* film of hexagonal PrBr3(10-10) on rhombohedral TlSbTe2(01-12), lattice match 2: r2SCAN+rVV10 with HSE06 band edges (remark: 4f levels left out) valence band offset ΔEv (positive if lower in TlSbTe2) -2.56 eV, conduction band offset ΔEc (positive if lower in TlSbTe2) 1.64 eV
* film of cubic Ag2O(100) on TiO2(100) [P42/mnm]: r2SCAN+rVV10 with HSE06 band edges valence band offset ΔEv (positive if lower in TiO2) 1.00 eV, conduction band offset ΔEc (positive if lower in TiO2) -1.34 eV
* film of cubic CdSe(110) on tetragonal AlInAs2(100) [zincblende (110)]: r2SCAN+rVV10 with HSE06 band edges (remark: not checked against measurements) valence band offset ΔEv (positive if lower in AlInAs2) -0.80 eV, conduction band offset ΔEc (positive if lower in AlInAs2) -0.81 eV
* film of chalcopyrite MgGeP2(001) on cation-ordered rock-salt Li3NbO4(100): r2SCAN+rVV10 with HSE06 band edges valence band offset ΔEv (positive if lower in Li3NbO4) 3.34 eV, conduction band offset ΔEc (positive if lower in Li3NbO4) -0.06 eV
* film of tetragonal CsAuCl3(112) on cubic InP(110): r2SCAN+rVV10 with HSE06 band edges valence band offset ΔEv (positive if lower in InP) -0.881 eV, conduction band offset ΔEc (positive if lower in InP) -1.42 eV
* Fd-3m Ag2MoO4(110) on Fm-3m RbCl(110): r2SCAN+rVV10 with HSE06 band edges valence band offset ΔEv (positive if lower in RbCl) 1.05 eV, conduction band offset ΔEc (positive if lower in RbCl) -1.75 eV
* P-3m1 SrZn2As2(10-11) on Pnma Ca2SiO4(100): r2SCAN+rVV10 with HSE06 band edges valence band offset ΔEv (positive if lower in Ca2SiO4) 3.61 eV, conduction band offset ΔEc (positive if lower in Ca2SiO4) -1.23 eV
* Pa-3 MgSe2(110) on P3m1 CuScS2(11-20): r2SCAN+rVV10 with HSE06 band edges valence band offset ΔEv (positive if lower in CuScS2) -0.53 eV, conduction band offset ΔEc (positive if lower in CuScS2) 0.28 eV